Simulation summary

Compound; Theory; Volume of the unit cell (Z = 2) [Å³]
stage-1 EuC₆; DFT-r2SCAN; 154.0